Computed values

cubic HgBeF$_3$ (space group Pm-3m, #221) by AM05+U => cell volume (5 atoms) 53.33 Å³
trigonal CoFeMn (space group P3m1, #156) by MEAM (force field) => cell volume V (3 atoms) 35.01 Å³
CuInS2 (space group R3m) by GGA-PBEsol => cell volume (hexagonal axes, 12 atoms) 248.8 Å³
hexagonal strontium zinc oxysulfide (space group P6$_3$mc, #186) by r²SCAN => cell volume (8 atoms) 153.4 Å³, volume per atom 19.17 Å³